Computed values

Crystal  Space group  Case  Functional  Remark  Result  lab value
spinel MnCr2O4  -  -  r²SCAN + spin-orbit coupling  -  μ_orb of Cr (spins ∥ a) -0.025 Bohr magnetons  -
Cs4Cu2Cd5S8  Pban  -  HSE06  -  calculated energy gap 3.0 eV  -
rock-salt NaBr  Fm-3m  uniaxially strained by -2% along [110]  rSCAN  -  calculated energy gap 4.8 eV  unstrained NaBr (NaCl structure, Fm-3m): band gap 7.5 eV
HoMn2  Fd-3m  -  r²SCAN  -  imaginary part of the interband dielectric function at 3 eV 11; imaginary part of the interband dielectric function at 5 eV 6.5  -
Na3LiTh2Te6  C2/m  -  r²SCAN+rVV10 shifted to the HSE06 gap  -  long-wavelength index of refraction 2.62; optical permittivity ε_opt 6.88; n(589 nm) 2.98; long-wavelength birefringence 0.145; double refraction for 589 nm light 0.242; direct absorption onset at α = 1 μm⁻¹ 2.60 eV  -
In6MoO12  R-3  In self-interstitial (In_i)  r²SCAN with HSE06 band edges  further charges may be stable  ZPL energy for hole capture by the +2 charge state 2.68 eV; Franck–Condon relaxation energy on hole trapping by the +2 charge state 0.89 eV; mean phonon energy of the q → q + 1 hole-capture transition with q = +2 66 meV; classical NMP hole-capture barrier (initial charge state +2) 0.90 eV; emission peak energy for radiative hole capture in charge state +2 1.79 eV; full width at half maximum of the emission band at 300 K for hole capture at charge +2 0.62 eV  -
Zn2Mn3O8  P6_3mc  -  r²SCAN+U and HSE06  -  largest ω_LO among the polar modes 730 cm⁻¹  -
CaCuGa4  Cmcm  (130) surface  r²SCAN  -  specific surface energy 0.8 J/m^2  -
non-crystalline C88H12 (density 3.004 g/cm³)  -  -  r²SCAN+rVV10  a learned potential made the glass  elastic modulus 668.191 GPa; average coordination number 3.706; average bond length 1.513 Å; E_form 0.512 eV per atom; P 16.136 GPa  -
BiSb  Pmma  -  r²SCAN+rVV10  -  electron occupation of the 6s subshell per bismuth atom 1.9; occupied Bi 6s band centre relative to E_F -11.05 eV; electron occupation of the 6p subshell per bismuth atom 3.1; occupied Bi 6p band centre relative to E_F -2.93 eV; electron occupation of the 5s subshell per antimony atom 1.8; occupied Sb 5s band centre relative to E_F -9.27 eV  -
SrMgAuSi2  I-4m2  -  LDA  -  V/N 19 Å³/atom  -
Sc2AsSb  P4/mmm  -  RPA@r²SCAN  -  E_form -1.2 eV per atom  -
LuInO3  Ibca  -  r²SCANh  -  E_form -2.8 eV per atom  -
Heusler HfCo2Al  -  Zr dopant on a Hf site (Zr_Hf), 1/8 substitution  GGA-PBEsol  -  energy of substitution 0.2 eV  -
SbAs  P2_13  -  r²SCAN  -  compression modulus 26 GPa  -
Li6CrBr8  I4/mmm  -  r²SCAN+U  -  minimum chromium–bromine bond distance d_min 2.58 Å; minimum lithium–bromine bond distance d_min 2.72 Å  -
LaAt3  Cmcm  -  r²SCAN shifted to the HSE06 gap + spin-orbit coupling  -  calculated absorption onset energy minus bandgap 0.59 eV; direct absorption onset at α = 10 μm⁻¹ 2.62 eV; coefficient of direct absorption for 589 nm light 1.9 per μm; limiting efficiency of a 0.5-micrometre-thick solar cell based on the direct absorption spectrum 15.9 %  -
cubic SrGeO3  -  -  vdW-DF-cx  -  G_iso 129 GPa; polycrystalline Young's modulus E 311 GPa; aggregate Poisson's ratio 0.209; elastic tensor component C11 314 GPa; elastic tensor component C12 111 GPa; elastic tensor component C13 111 GPa  -
IrSbBr6  C2  -  r²SCAN + spin-orbit coupling  -  r²SCAN bandgap including SOC 1.37 eV  -
SiBiTe3  R-3  free-standing 2D crystal, N = 3 layers  HSE06+D3  -  VBM depth below vacuum 5.4 eV  -
Ca3Au2Ga4  C2/m  -  r²SCAN  -  CIELAB lightness L* 84; CIELAB a* -3; CIELAB b* 3; CIE 1976 a,b chroma 5  -
CrWMn2O8  Amm2  superlattice with a 1 + 1 repeat  r²SCAN  -  E_form -2.1 eV per atom  -
HfZrO4  I4_1md  -  HSE06  -  calculated energy gap 5.4 eV  -
Li2LuYFe2H12  I-42d  temperature: 300, mass of: Y, mass: 175.0  Boltzmann equation in r²SCAN, with Y's mass set to 175  -  r2SCAN BTE 4ph share of heat-carrying phonon scattering at T = 300 K with mass substitution on one element 11.0 %; Λ_50 at 300 K (phonon BTE, r2SCAN, mass of one element changed) 36.7 nm; κ_L along a at 300 K (BTE, r2SCAN, one element's mass modified) 4.56 W/m-K; κ_l,b (300 K, BTE, r2SCAN, mass substitution on one element) 4.56 W/m-K; c-axis lattice thermal conductivity at 300 K from the Boltzmann transport equation in r2SCAN with the atomic mass of one element altered 4.44 W/m-K  -
Al7Sb5As2  R3m  +2% biaxial strain in the (0001) plane, other dimensions held  TASK  -  directionally averaged hole effective mass (harmonic mean) 0.292 mₑ  -
MgHgTe2  I-42d  Te-on-Hg antisite (Te_Hg)  r²SCAN+rVV10 with HSE06 band edges  further charges may be stable  zero-phonon transition energy for electron capture by the q = +1 defect 1.10 eV; reorganisation energy λ for electron capture by a centre of charge +1 0.47 eV; average phonon energy for electron capture in charge state +1 16 meV; lower-bound estimate of the Huang–Rhys parameter S for electron trapping in charge state +1 28.7; classical electron capture barrier for charge state +1 0.21 eV; peak emission energy E_em for electron capture at charge +1 (if radiative) 0.63 eV  -
a-Pr0.7Al0.3O1.5/GaN  -  -  r²SCAN with hybrid band edges  a learned potential made the glass; 4f levels left out  hole barrier height 0.441 eV  -
BaSr2Zn2Ga2  R-3m  -  r²SCAN+rVV10  -  electron occupation of the 5p subshell per barium atom 6.0; occupied Ba 5p band centre relative to E_F -13.70 eV; electron occupation of the 3d subshell per zinc atom 10; occupied Zn 3d band centre relative to E_F -7.26 eV; electron occupation of the 4s subshell per gallium atom 1.6; occupied Ga 4s band centre relative to E_F -5.91 eV  -
ZnInAlS4  I-4  -  r²SCAN  signs depend on the cell's orientation  41 component of the linear electro-optic tensor r -2.82 pm/V; 63 component of the linear electro-optic tensor r -2.34 pm/V; 51 component of the linear electro-optic tensor r -0.47 pm/V; 13 component of the linear electro-optic tensor r -0.43 pm/V  -
NbRh3Ga2  P4/mmm  -  r²SCAN  -  volumetric mass density 10.54 g/cm3; formation energy ΔE_cp relative to the most competing phases 13 meV/atom; E_coh 5.43 eV per atom; density of states at the Fermi energy 0.32 per eV per atom  -
a-Sr0.6Si0.4O1.4/Si  -  -  r²SCAN  a learned potential made the glass; this method failed its lab check  volumetric mass density of the gate dielectric 3.688 g/cm3; ε_inf (insulator) 2.688  -
F-43m AlP(100) on P42/nmc ZrO2(001)  -  -  r²SCAN+rVV10  -  work of separation (WoS) 1.45 J/m^2; smallest cross-interface atomic separation 1.69 Å; interfacial dipole 1.59 eV  -